Computed values

| Crystal | Symmetry | Functional | Quasiparticle weight at valence top | Quasiparticle weight at conduction bottom |
|---|---|---|---|---|
| Cu$_{2}$ScO$_{4}$ | I4$_{1}$/a | GW (G₀W₀@r²SCAN) | 0.66 | 0.66 |